With r²SCAN+rVV10, we obtain for C8H6Br4 (P-1) a ΔE_f of -0.01 eV/atom. Calculations on Tl3CuNb2Se12 (P2_1/c) with B3LYP (remark: it relaxed far from the starting structure) yield a ΔE_f of -0.56 eV/atom. Calculations on Ag9Au (Pmmm) with rev-vdW-DF2 (remark: doubtful: it includes the strain energy of another functional's geometry) yield a ΔE_f of -0.01 eV/atom. With DFT-HSE06, we obtain for LiCaZn4Ga2Al2 (C222) a ΔE_f of -0.16 eV/atom. Calculations on C14 ScFe2 with DFT-r2SCAN yield a ΔE_f of -0.15 eV/atom. With DFT-PBEsol, we obtain for NaAcPo2 (R-3m) a ΔE_f of -1.11 eV/atom. With DFT-r2SCAN, we obtain for TbCu4In (F-43m) a ΔE_f of -0.32 eV/atom. With DFT-r2SCAN, we obtain for In2GaAlSiTe4 (P1) a ΔE_f of -0.38 eV/atom.